{"compound": "W6Fe6C", "space_group": "Fd-3m", "method": "r2SCAN", "T_C [K]": 848, "mean-field transition temperature T_MF [K]": 1210, "Curie–Weiss temperature [K]": 1190, "magnon bandwidth W [meV]": 384, "observed": "Curie-Weiss temperature 28 K (η-carbide type, Curie-Weiss susceptibility fit)"}
{"compound": "CrIrNiV", "space_group": "Pmmm, #47", "method": "r2SCAN", "T_C [K]": 611, "mean-field transition temperature T_MF [K]": 879, "Curie–Weiss temperature [K]": -429, "magnon bandwidth W [meV]": 518}